DFT (PBEsol) run on monoclinic In3Ga4AlAs8 in Pm finished: unit cell volume = 396.1 Å³, number of formula units Z = 1
r2SCAN meta-GGA run on monoclinic Y6In3Al in P21/m finished: unit cell volume = 543.2 Å³, number of formula units Z = 2
r2SCAN meta-GGA run on orthorhombic Ca2MnNi6 in Imm2 finished: unit cell volume (Z = 4) = 505.8 Å³
r2SCAN meta-GGA run on rhombohedral Ag7SbSe6 in R3 finished: unit cell volume (hexagonal axes) = 947.9 Å³, number of atoms in the cell = 42
GFN1-xTB (tight binding) run on bcc platinum finished: unit cell volume (2 atoms) = 34.37 Å³
r2SCAN meta-GGA run on cubic Cs2InCrBr6 in Fm-3m (remark: not the ground state) finished: unit cell volume = 1399 Å³, number of atoms in the cell = 40
DFT-LDA run on hexagonal HgAlSe in P-6m2 finished: unit cell volume (Z = 2) = 146.8 Å³, volume per atom = 24.46 Å³
PET-OMat-S (machine-learned potential) run on monoclinic Pb2SnSTe2 in Cm finished: unit cell volume = 778.1 Å³, number of atoms in the cell = 24
DFT-LDA run on HfGeO4 in Pc finished: unit cell volume = 121.9 Å³, number of formula units Z = 2
r2SCAN meta-GGA run on orthorhombic MgAlInSe4 in Imma finished: unit cell volume (Z = 4) = 675.0 Å³
vdW-DF-cx run on SnO2 in Ibam finished: unit cell volume = 632.5 Å³, number of formula units Z = 12, volume per atom = 17.57 Å³
SCAN run on monoclinic Al2ScInN4 in P2/m finished: unit cell volume = 80.68 Å³, number of formula units Z = 1
r2SCAN meta-GGA run on hexagonal Cr4AlSiC2 in P-6m2 finished: unit cell volume = 87.84 Å³, number of atoms in the cell = 8, volume per atom = 10.98 Å³
r2SCAN meta-GGA run on orthorhombic Sc6AuIn5 in Cmmm finished: unit cell volume = 520.6 Å³, number of atoms in the cell = 24, volume per atom = 21.69 Å³
r2SCAN+SOC run on rhombohedral AlNbC2 in R-3m finished: unit cell volume (hexagonal axes) = 125.8 Å³, number of atoms in the cell = 12
PET-OMat-S (machine-learned potential) run on cubic MgNbFeAl in F-43m finished: unit cell volume (Z = 4) = 236.7 Å³, volume per atom = 14.79 Å³